Computed values

monoclinic Ta₂Nb₃C₄ (space group C2/m, no. 12) by r2SCAN => unit cell volume 220.5 Å³, number of atoms in the cell 18
ZrOS (space group P213) by PBEsol => unit cell volume (12 atoms) 183.2 Å³
monoclinic PtPdNi₂Ge₄ (space group Pm, no. 6) by r2SCAN => unit cell volume (8 atoms) 118.6 Å³, volume per atom 14.82 Å³
monoclinic AsSeI (space group P2₁/c, no. 14) by r2SCAN => unit cell volume 393.8 Å³, number of formula units Z 4
BiAsO3 (space group P21/m) by r2SCAN => unit cell volume 145.3 Å³, number of formula units Z 2
La2NbAsO8 (space group I-4m2) by HSE06 => unit cell volume 377.3 Å³, number of atoms in the cell 24
VMo4 (space group Fmmm) by PET-OMAD-S (machine-learned potential) => unit cell volume 297.1 Å³, number of atoms in the cell 20
rhombohedral CsTe₂Se₆ (space group R3̄m, no. 166) by PBEsol => unit cell volume (hexagonal axes, Z = 6) 1854 Å³
monoclinic Sc₃PdGa₃ (space group C2/m, no. 12) by r2SCAN => unit cell volume 531.7 Å³, number of atoms in the cell 28
AlZrTaC3 (space group C2/m) by PBE => unit cell volume 274.1 Å³, number of formula units Z 4
trigonal SrNiIrO₆ (space group P3̄1c, no. 163) by r2SCAN+U => unit cell volume 235.4 Å³, number of atoms in the cell 18, volume per atom 13.08 Å³
In2GaBN4 (space group R3m) by SG4 => unit cell volume (hexagonal axes, 24 atoms) 287.1 Å³